First-principles data

KSmTe2 (space group R-3m, #166) / HSE06 / 900 K thermoelectric power (TEP) without doping: -136 μV/K
NaNbS2 (space group P6_3/mmc, #194) / HSE06 + spin-orbit coupling / 600 K thermoelectric power (TEP) without doping: -88 μV/K
Ag5SbS4 (space group Cmc2_1, #36) / r2SCAN + spin-orbit coupling (remark: The undoped crystal's own electrons and holes change the coefficient by 10 μV/K or more up to 10¹⁸ per cm³ at 900 K, and the second set's often at heavier doping and lower temperature too. Those values hang on the gap, and on giving electrons and holes the same relaxation time. r2SCAN usually makes a gap too narrow. HSE06 gives these bands a gap of 1.54 eV) / 600 K thermoelectric power (TEP) without doping: -534 μV/K / 900 K thermoelectric power (TEP) without doping: -372 μV/K
Hg4TeS3 (space group Pmn2_1, #31) / r2SCAN + spin-orbit coupling (remark: The undoped crystal's own electrons and holes change the coefficient by 10 μV/K or more up to 10¹⁹ per cm³ at 300 K, up to 10²⁰ at 600 K and up to 10²⁰ at 900 K, and the second set's often at heavier doping and lower temperature too. Those values, of which some even have their sign reversed, hang on the gap, and on giving electrons and holes the same relaxation time. r2SCAN usually makes a gap too narrow) / undoped c-axis Seebeck coefficient at 300 K: -92 μV/K / undoped c-axis Seebeck coefficient at 600 K: -83 μV/K / undoped c-axis Seebeck coefficient at 900 K: -79 μV/K